DFT results

formula	symmetry	system	theory	remark	result
NaLaHfSnO6	R3	-	DFT (r2SCAN)	-	calculated bandgap energy 4.94 eV
triclinic C13H10CuN2O6	P-1, #2	-	r2SCAN+rVV10	-	atomic volume 9.1 Å^3/atom
rhombohedral Sr3LaY3O9	R3, #146	in the Ba3LaY3O9 lattice	DFT (PBEsol)	without LO-TO splitting	maximum zone-center phonon frequency (no LO-TO splitting) 592 cm⁻¹
tetragonal RbK2PdF5	P4/mbm, #127	(100) slab, outermost layer K, subsurface 2 F, from the bulk band edges	hybrid DFT (HSE06)	-	CBM depth below vacuum 2.05 eV
monoclinic BiMnO(PO4)	P21/c, #14	-	r2SCAN+U	-	d_NN(P–O) 1.54 angstrom; d_NN(Mn–O) 2.10 angstrom; d_NN(Bi–O) 2.14 angstrom
monoclinic NaLiBa2Cl6	P21/c, #14	-	r2SCAN+rVV10	-	avg. Bader charge (Na) 0.87 e; avg. Bader charge (Li) 0.91 e; avg. Bader charge (Ba) 1.62 e; avg. Bader charge (Cl) -0.84 e
cubic Ca8Pa7TeF48	Fm-3m, #225	-	DFT (PBEsol)	the magnetic order is undecided	largest local moment 0.77 μB; net magnetization 0.06 T; magnetic energy difference ΔE = E_other − E_FM (lowest-energy other order) 0.0 meV per magnetic atom
tetragonal La8Si5Sb	I-4, #82	-	DFT (r2SCAN)	-	avg. Bader charge (La) 1.38 e; avg. Bader charge (Si) -1.88 e; avg. Bader charge (Sb) -1.67 e
trigonal TaW3S2Se6	P3m1, #156	Bi_S defect (site 2 of 2), 1/6 substitution	rMS-RPBEl	-	average DOS within approximately ±0.4 eV of the Fermi level 0.328 states/eV per atom
Na3Ac2USe6	C2/m	-	r2SCAN+rVV10	-	local magnetic moment on U 2.68 μB
P21/m V2O5(001) on F-43m SiC(111)B	-	-	r2SCAN+rVV10	-	minimum interfacial distance 1.39 angstrom
trigonal Y2Ni3PtGa2	P3m1, #156	-	DFT (r2SCAN)	-	calculated bandgap energy 0.00 eV
Sr2WTiO6	C2/m	-2.4% uniaxial strain along [100]	hybrid DFT (HSE06)	-	average DOS within approximately ±0.2 eV of the Fermi level 0.240 states/eV per atom; ΔE vs. the undeformed cell 5.454 meV/atom; σ (uniaxial, tension positive) -5.998 GPa
orthorhombic LaHf2F11	Ibam, #72	temp. 300 K	DFT (r2SCAN)	-	lattice thermal conductivity along the a axis 1.3 W/m·K; κ_lat (b axis) 1.2 W/m·K; lattice thermal conductivity along [001] 0.76 W/m·K
tetragonal Sc4ZrRh5	P4/mmm, #123	(110) slab, 6.8 Å thick film	hybrid DFT (HSE06)	-	average DOS within approximately ±0.2 eV of the Fermi level 0.398 states/eV per atom
monoclinic In3PuBr6	P21/c, #14	-	r2SCAN+U	-	net magnetization 0.16 T
monoclinic RbPHS3	C2/m, #12	-	DFT (r2SCAN)	-	mean Rb Bader volume 28.7 Å³; mean P Bader volume 10.9 Å³; mean H Bader volume 3.9 Å³; mean S Bader volume 32.8 Å³
monoclinic Sr2SnI6	C2/m, #12	-	r2SCAN+rVV10	without LO-TO splitting	maximum zone-center phonon frequency (no LO-TO splitting) 147 cm⁻¹
rhombohedral Sc4S	R-3m, #166	(0001) slab, outermost layer Sc, subsurface Sc and S	DFT (r2SCAN)	-	surface energy per unit area 1.12 J m-2
YPdAl	Pnma	-	DFT (r2SCAN)	-	EPC constant λ 0.37; share of the total EPC constant due to the three lowest-frequency phonon branches 28 %; SC transition temperature (Tc) 0.13 K; T_c^aniso 0.15 K; T_c^McMillan 0.15 K; superconducting transition temperature from the Allen–Dynes formula 0.15 K
tetragonal MgMo2Si2	P4/mbm, #127	(110) slab, outermost layer half a plane of Mg, subsurface Mo	DFT (r2SCAN)	-	work function 3.89 eV
hcp elemental ruthenium	P63/mmc, #194	diffusion of ruthenium-site nickel via ruthenium vacancies	DFT (r2SCAN)	-	migration energy (E_m) for three-dimensional transport 2.10 eV; peak energy of the highest guest-atom jump 1.75 eV; diffusion activation energy 4.84 eV; vacancy formation energy 2.89 eV; solute-vacancy binding energy (positive when binding is favorable) 0.16 eV
Sr2CaAl2As4	C2/m	-	r2SCAN + spin-orbit coupling	The undoped crystal's own electrons and holes change the coefficient by 10 μV/K or more up to 10¹⁸ per cm³ at 600 K and up to 10¹⁹ at 900 K, and the second set's often at heavier doping and lower temperature too. Those values, of which some even have their sign reversed, hang on the gap, and on giving electrons and holes the same relaxation time. r2SCAN usually makes a gap too narrow. HSE06 gives these bands a gap of 0.78 eV	Seebeck coefficient along the most conductive principal axis at 300 K without doping -842 uV/K; Seebeck coefficient along the most conductive principal axis at 600 K without doping -471 uV/K; Seebeck coefficient along the most conductive principal axis at 900 K without doping -349 uV/K; undoped Seebeck coefficient along the second-best conducting direction at 300 K 445 uV/K; undoped Seebeck coefficient along the second-best conducting direction at 600 K 316 uV/K; undoped Seebeck coefficient along the second-best conducting direction at 900 K 266 uV/K
rhombohedral NaTl2InBr6	R-3, #148	-	r2SCAN+rVV10	-	n(Br 4p) per atom summed over filled states 5.4; occupied Br 4p band center relative to the valence band maximum -1.40 eV